Computed values

- Ra2CrF6 in Cmce: r2SCAN+U V$_{zz}$(Ra) 10.2 ×10²¹ V/m², η$_{Q}$(Ra) 0.40, V$_{zz}$(Cr) -2.10 ×10²¹ V/m², η$_{Q}$(Cr) 0.46, magnitude of C$_{Q}$(Cr) 7.62 MHz, maximum chromium nuclear quadrupole resonance (NQR) frequency 3.94 MHz